Simulation summary

PBEsol+DMFT run on WCo4Al (F-43m, no. 216) finished: Sommerfeld coefficient γ = 31.128 mJ/(mol K²)
r2SCAN+rVV10 run on CrNb2S6 (C2/m, no. 12) finished: distance to the convex hull = 52 meV per atom, E_coh = 5.05 eV atom⁻¹, density of states at the Fermi energy = 0.29 per eV per atom, γ_bare = 6.21 mJ/(mol K²), mass per unit volume = 4.01 g/cm^3
r2SCAN+rVV10 run on Sr2PdBi2 (C2/m, no. 12) finished: distance to the convex hull = 41 meV per atom, E_coh = 3.55 eV atom⁻¹, density of states at the Fermi energy = 0.56 per eV per atom, γ_bare = 6.65 mJ/(mol K²), mass per unit volume = 7.67 g/cm^3, ΔH_f (incl. SOC) = -0.854 eV atom⁻¹
r²SCAN run on La2IrPd3Sb4 (P-4m2) finished: distance to the convex hull = 67 meV per atom, E_coh = 4.61 eV atom⁻¹, density of states at the Fermi energy = 0.44 per eV per atom, γ_bare = 10.4 mJ/(mol K²), mass per unit volume = 9.32 g/cm^3, ΔH_f (incl. SOC) = -0.857 eV atom⁻¹
r²SCAN run on Y4ZrRh3 (I4/mcm, no. 140) finished: distance to the convex hull = 51 meV per atom, E_coh = 5.49 eV atom⁻¹, density of states at the Fermi energy = 0.87 per eV per atom, γ_bare = 16.48 mJ/(mol K²), mass per unit volume = 6.99 g/cm^3
r2SCAN, harmonic run on SrWSiN4 (P6_3, no. 173) finished: first phonon band gap edge ratio from r2SCAN (upper/lower, 1 when there is no gap) = 1.03, r2SCAN ZPE = 82.1 meV per atom, harmonic vibrational entropy at 298 K from r2SCAN = 136.5 J/(mol K)
r2SCAN+rVV10 run on Ca2YMgTe4 (P2/m, no. 10) finished: distance to the convex hull = 63 meV per atom, E_coh = 4.14 eV atom⁻¹, density of states at the Fermi energy = 0.32 per eV per atom, γ_bare = 6.08 mJ/(mol K²), mass per unit volume = 4.93 g/cm^3, ΔH_f (incl. SOC) = -1.555 eV atom⁻¹
r²SCAN run on ZrPt4Al3 (R-3m, no. 166) finished: distance to the convex hull = 87 meV per atom, E_coh = 5.99 eV atom⁻¹, density of states at the Fermi energy = 0.30 per eV per atom, γ_bare = 5.76 mJ/(mol K²), mass per unit volume = 12.52 g/cm^3, ΔH_f (incl. SOC) = -1.063 eV atom⁻¹
r2SCAN+rVV10 run on HfTaTe4 (P2/m, no. 10) finished: distance to the convex hull = 54 meV per atom, E_coh = 4.82 eV atom⁻¹, density of states at the Fermi energy = 0.45 per eV per atom, γ_bare = 6.30 mJ/(mol K²), mass per unit volume = 8.17 g/cm^3, ΔH_f (incl. SOC) = -0.647 eV atom⁻¹
r²SCAN run on CaMgZn (Pnma) finished: distance to the convex hull = 17 meV per atom, E_coh = 1.96 eV atom⁻¹, density of states at the Fermi energy = 0.54 per eV per atom, γ_bare = 3.81 mJ/(mol K²), mass per unit volume = 2.93 g/cm^3
PBEsol+DMFT run on Cs2CoRhS4 (Imm2, no. 44) finished: Sommerfeld coefficient γ = 40.856 mJ/(mol K²)
r²SCAN run on Cu2Au5In (I4/mmm, no. 139) finished: distance to the convex hull = 49 meV per atom, E_coh = 3.47 eV atom⁻¹, density of states at the Fermi energy = 0.28 per eV per atom, γ_bare = 5.28 mJ/(mol K²), mass per unit volume = 15.37 g/cm^3, ΔH_f (incl. SOC) = -0.062 eV atom⁻¹